crystal; symmetry; system; theory; remark; ΔE_f without atomic relaxation [eV]; change in total magnetization [μB]
orthorhombic LaRhSi2; Cmcm, #63; neutral La vacancy defect, La-rich limit; r2SCAN; -; 5.04; 0.0
HgCd7Te8; F-43m; neutral Te vacancy, site 16e at 0.87 0.87 0.87, Te-rich; r²SCAN+rVV10; ends as Hg on Te's site beside a vacancy of Hg; 3.40; 0.0